Computed values

| compound | symmetry | theory | effective mass of electrons [m_e] |
|---|---|---|---|
| Sr3VN3 | P63/m, No. 176 | r2SCAN | 2.40 |